Compound	Space group	Theory	Total magnetic moment [μB per formula unit]
Li2MnGeO4	Pmn21	r2SCAN+U	0.00